compound; space group; theory; result
Cu2HgSn2O4; C2/m; r²SCAN+rVV10; magnetic moment 0.00 μB/formula unit
Ca9Sb2As4O2; I4/m; DFT-r2SCAN; total spin moment 0.00 μB per formula unit